Simulation summary

compound & symmetry & method & result \\
\hline
AlGa4NP4 & #8 & DFT (r2SCAN) & unit cell volume 363.4 Å³; number of atoms in the cell 20 \\
Tc2Be3B & #194 & DFT (r2SCAN) & unit cell volume (12 atoms) 110.4 Å³; volume per atom 9.200 Å³ \\
CuTlSSe & I212121 & PET-MAD-S 1.6 (machine-learned potential) & unit cell volume (Z = 4) 381.2 Å³ \\
Hf2TaOs & #225 & DFT (r2SCAN) & unit cell volume 294.2 Å³; number of atoms in the cell 16; volume per atom 18.39 Å³ \\
BaB2Se4 & #66 & DFT (r2SCAN) & unit cell volume (28 atoms) 697.2 Å³; volume per atom 24.90 Å³ \\
Cu5Cr2O2(PO4)4 & #5 & r2SCAN+U & unit cell volume 636.3 Å³; number of atoms in the cell 58 \\
In3Se4 & #166 & rev-vdW-DF2 & unit cell volume (hexagonal axes, 21 atoms) 535.7 Å³ \\
VRh3 & Pm-3m & MACE-MPA-0 (machine-learned potential) & unit cell volume 55.72 Å³; number of formula units Z 1 \\
Li2MnI6 & #148 & r2SCAN+rVV10 & unit cell volume (hexagonal axes) 852.4 Å³; number of formula units Z 3 \\
Au2Ga5Sb & P-3m1 & r2SCAN+rVV10 & unit cell volume 345.1 Å³; number of formula units Z 2 \\
La4Al3In & #12 & hybrid DFT (HSE06) & unit cell volume 440.7 Å³; number of formula units Z 2 \\
Hf2SeSTe2 & #12 & rev-vdW-DF2 & unit cell volume 645.4 Å³; number of formula units Z 4 \\
LaScC2 & C2/m & DFT (r2SCAN) & unit cell volume (32 atoms) 554.9 Å³ \\
Li4Mn7O16 & #166 & r2SCAN+U & unit cell volume (hexagonal axes) 830.2 Å³; number of atoms in the cell 81; volume per atom 10.25 Å³ \\
full-Heusler Ru2TiGe & - & revTPSS & unit cell volume (16 atoms) 218.1 Å³ \\
K2TeI2Br2 & #69 & PBEsol+D3 & unit cell volume (28 atoms) 1033 Å³ \\